Simulation summary

Q: What does MACE-MPA-0 (machine-learned potential) give for HfZrMoCo (P4mm)?
A: The lowest optical phonon frequency at Γ (imaginary shown as negative) is 81.55 cm^-1.

Q: What does DFT-HSE06 give for La5Pb3As (P63/mcm)?
A: The computed band gap is 0.00 eV.

Task: estimate the DFT-r2SCAN result for a self-trapped hole in Sr3W2O9 (C2/c).
Answer: self-trapping energy EST 0.78 eV, Et − Ev 2.27 eV and lattice distortion energy 1.49 eV

Q: What does DFT-r2SCAN give for the (101) surface of ScNi2Pt9CuZn3 (Pmmm) (remark: on the ScNiPt5Zn side of (101), O next to Sc, H to Pt and Sc)?
A: The ΔE‡_diss(H2O*, r²SCAN) is 0.43 eV and the H2O dissociation TS energy (r2SCAN) is -0.62 eV.